{"formula": "MnVO4 (manganese vanadium oxide)", "sg": "Cmcm, no. 63", "case": "u: 9.9, double counting: following, bands: pbesol, kelvin: 600", "xc": "PBEsol+DMFT at 600 K with U = 9.9 eV", "magnetic ions' share of the states at the poorer edge of the gap by DMFT, taken as 0 if there is no gap or a wide band sets it [%]": 38}
{"formula": "FeCo3Ni3B3", "sg": "P63mc", "case": "double counting: fixed, bands: r2scan, kelvin: 600", "xc": "r2SCAN+DMFT at 600 K with a fixed double counting", "magnetic ions' share of the states at the poorer edge of the gap by DMFT, taken as 0 if there is no gap or a wide band sets it [%]": 0.00}
{"formula": "VCoSi (vanadium cobalt silicide)", "sg": "Pnma, no. 62", "xc": "PBEsol+DMFT at 600 K with a fixed double counting", "magnetic ions' share of the states at the poorer edge of the gap by DMFT, taken as 0 if there is no gap or a wide band sets it [%]": 0.00}